Within r2SCANh, sodium chromium fluoride (Na3CrF5) (Cm) is found to have a unit cell volume (18 atoms) of 235.1 Å³ and a volume per atom of 13.06 Å³. Within PET-MAD-S 1.6 (machine-learned potential), gallium aluminum nitride (GaAlN2) (P3m1) is found to have a unit cell volume of 43.60 Å³ and a number of formula units Z of 1. plumbous oxide (Fm-3m) was studied in DFT-HSE06, where its unit cell volume (Z = 4) equals 140.8 Å³. intermetallic Mo4Co3Ni3 (P3m1) was studied in DFT-r2SCAN, where its unit cell volume (Z = 1) equals 129.7 Å³. niobium aluminum carbide (Nb2AlC) (R-3m) was studied in PET-OMat-S (machine-learned potential), where its unit cell volume (hexagonal axes) equals 180.5 Å³ and its number of formula units Z equals 3. intermetallic Hf2CuAl3 (Cm) was studied in DFT-r2SCAN, where its unit cell volume equals 202.0 Å³, its number of atoms in the cell equals 12 and its volume per atom equals 16.83 Å³. Within DFT-HSE06, Sr2ScO3F (P4/nmm) is found to have a unit cell volume of 212.2 Å³ and a number of formula units Z of 2. platinum gallium germanide (PtGaGe) (F-43m) was studied in DFT-PBE, where its unit cell volume (Z = 4) equals 220.4 Å³.